## Hf2Zr2Nb2C3N3 [Pm]
PET-OMat-S (machine-learned potential) results
unit-cell volume: 143.4 Å³
number of atoms in the cell: 12

## anti-Ruddlesden-Popper Ba4Bi2O
r2SCAN results
cell volume V: 526.1 Å³
number of atoms in the cell: 14

## W2Cr3Fe [Amm2]
MS1 results
unit cell volume: 153.8 Å³
number of atoms in the cell: 12

## TaWMo2 [Cmmm]
r2SCAN results
cell volume: 129.8 Å³
number of atoms in the cell: 8

## HfTiFe4 [P-3m1]
PBE results
unit cell volume: 161.6 Å³
number of formula units Z: 2
volume per atom: 13.47 Å³

## fcc Co
r2SCAN results
unit cell volume: 43.40 Å³
number of atoms in the cell: 4

## ZrNbSb [I4/mmm]
r2SCAN results
volume of the conventional unit cell: 254.4 Å³
number of formula units Z: 4
volume per atom: 21.20 Å³

## InGaNAs [P3m1]
PET-MAD-S 1.6 (machine-learned potential) results
unit cell volume: 75.81 Å³
number of formula units Z: 1

## Li4WO5 [I4]
r2SCAN results
unit cell volume: 176.6 Å³
number of atoms in the cell: 20
volume per atom: 8.830 Å³

## FeCo2Ni8 [C2/m]
r2SCAN results
cell volume V: 234.7 Å³
number of formula units Z: 2
volume per atom: 10.67 Å³

## Zn3WO6 [R-3]
HSE06 results
unit cell volume (hexagonal axes): 668.4 Å³
number of formula units Z: 6
volume per atom: 11.14 Å³

## YNi4Si [Cmmm]
r2SCAN results
unit cell volume: 159.6 Å³
number of atoms in the cell: 12

## Cs2PbSe3 [C2/m]
PBEsol results
unit-cell volume (24 atoms): 962.4 Å³
volume per atom: 40.10 Å³

## MgSiN2 [P3m1]
MACE-MPA-0 (machine-learned potential) results
volume of the conventional unit cell: 44.13 Å³
number of formula units Z: 1

## Ba3RhZn2 [Pnma]
r2SCAN results
volume of the conventional unit cell (Z = 4): 823.2 Å³

## Zn2NF [P41212]
r2SCAN+rVV10 results
unit cell volume: 219.5 Å³
number of atoms in the cell: 16
volume per atom: 13.72 Å³

## PbHgSSe [Pmm2]
PET-MAD-S 1.6 (machine-learned potential) results
unit cell volume (Z = 1): 110.1 Å³

## HfZrN [Pmn21]
r2SCAN results
unit cell volume: 94.26 Å³
number of atoms in the cell: 6

## In2GaTe3 [Immm]
r2SCAN results
conventional cell volume: 344.9 Å³
number of formula units Z: 2
volume per atom: 28.74 Å³

## MnZnGa4O8 [F-43m]
PBEsol results
cell volume V (56 atoms): 592.1 Å³

## B2 RbBr
LDA results
volume of the conventional unit cell: 62.50 Å³
number of formula units Z: 1

## Sn7C [P-43m]
HSE06 results
unit cell volume (Z = 1): 235.4 Å³

## Zr2OsCu [Fm-3m]
r2SCAN results
cell volume: 279.8 Å³
number of formula units Z: 4

## Zr8Zn4In3Ga [Immm]
PBEsol results
unit cell volume: 613.3 Å³
number of atoms in the cell: 32
volume per atom: 19.17 Å³